| Formula | Space group | Case | Method | Result | lab value |
|---|---|---|---|---|---|
| Mg$_7$Si$_4$O$_{14}$(OH)$_2$ | C2, No. 5 | - | rVV10 | bulk modulus K 136 GPa | Mg1.75SiH0.5O4 (alloy, hydrous wadsleyite, Imma): bulk modulus = 153 GPa (single crystal, 298 K, K0' fixed at 4, X-ray diffraction) |
| CaLa$_2$PdIn$_3$Ge$_2$ | Amm2, No. 38 | - | r2SCAN meta-GGA | La 5d electron count per atom (filled states) 2.2; centre of gravity of the occupied La 5d states with respect to the Fermi energy -2.43 eV; La 4f electron count per atom (filled states) 0.2; centre of gravity of the occupied La 4f states with respect to the Fermi energy -1.74 eV; Pd 4d electron count per atom (filled states) 9.3; centre of gravity of the occupied Pd 4d states with respect to the Fermi energy -3.34 eV | - |
| Sr3Cu2Si2 | C2/m | - | r2SCAN meta-GGA | elastic stiffness constant C$_{46}$ -2.4 GPa | - |
| MgHf2Au2 | P4/mbm | - | r2SCAN meta-GGA | partial DOS of Hf 5d states at E$_F$ per eV and Hf atom 0.91; partial DOS of Au 5d states at E$_F$ per eV and Au atom 0.091 | - |
| Li-Ti-Pt-In compound LiTiPtIn | F-43m, No. 216 | - | MACE-MPA-0 (machine-learned potential) | lowest optical-branch frequency at the BZ center (negative for an imaginary mode) 156.7 cm^-1 | - |
| Co-Ni-Sn compound CoNi$_2$Sn$_4$ | C2/m, No. 12 | - | r2SCAN meta-GGA | atomic volume 17.6 A^3/atom | - |
| potassium bismuth oxide (KBiO$_3$) | Fd-3m, No. 227 | - | r2SCAN meta-GGA | bulk modulus K 92 GPa | - |
| Ti-V-Ir compound Ti$_3$VIr$_2$ | Pmmm, No. 47 | - | r2SCAN meta-GGA | magnitude of the V spin magnetic moment with spin-orbit coupling 1.26 Bohr magnetons | - |
| potassium lead aluminum chloride (KPbAlCl$_6$) | P312, No. 149 | - | r²SCAN+rVV10 | CBM effective mass 1.40 mₑ | - |
| LaAuS2 | Pc | - | r²SCAN+rVV10 | energy separation ΔE to the next valence band 0.49 eV | - |
| CsIO$_3$ | Pmn2$_1$, No. 31 | temp. 300 K | r2SCAN meta-GGA | lattice thermal conductivity κ$_L$ of an individual 100 nm crystallite along the a axis 0.87 W m-1 K-1; lattice thermal conductivity along the b axis within a single 100 nm grain 0.82 W m-1 K-1; lattice thermal conductivity κ$_L$ of an individual 100 nm crystallite along the c axis 0.71 W m-1 K-1 | - |
| Gd2Ge2O7 | Fd-3m | - | HSE06 hybrid DFT | calculated band gap 4.70 eV | - |